TlCu6S4 (#139); r2SCAN meta-GGA; band centre from the Fermi level (filled shells, S 3p): -4.43 eV
Y2AsSe (#166); r2SCAN meta-GGA; band centre from the Fermi level (filled shells, Se 4p): -4.93 eV
La5As4S (Immm); r2SCAN+rVV10; band centre from the Fermi level (filled shells, As 4p): -2.29 eV; electrons per atom (filled shells, S 3p): 4.6; band centre from the Fermi level (filled shells, S 3p): -4.22 eV
TlNi2Se2 (I4/mmm); r2SCAN meta-GGA; band centre from the Fermi level (filled shells, Se 4p): -4.18 eV
K4U3TiS8 (#166); r2SCAN+rVV10; band centre from the Fermi level (filled shells, Ti 3d): -1.93 eV; electrons per atom (filled shells, S 3p): 4.7; band centre from the Fermi level (filled shells, S 3p): -3.92 eV
InGa3Bi (#12); r2SCAN meta-GGA; band centre from the Fermi level (filled shells, Ga 4p): -3.88 eV; electrons per atom (filled shells, Bi 6s): 1.8; band centre from the Fermi level (filled shells, Bi 6s): -10.73 eV; electrons per atom (filled shells, Bi 6p): 3.0; band centre from the Fermi level (filled shells, Bi 6p): -2.69 eV
BaAu2SiTe4 (#121); r2SCAN+rVV10; band centre from the Fermi level (filled shells, Te 5s): -11.97 eV; electrons per atom (filled shells, Te 5p): 4.6; band centre from the Fermi level (filled shells, Te 5p): -3.56 eV
Ti3TaGe2C2 (P3m1); r2SCAN meta-GGA; band centre from the Fermi level (filled shells, Ge 4p): -3.48 eV; electrons per atom (filled shells, C 2p): 3.3; band centre from the Fermi level (filled shells, C 2p): -4.09 eV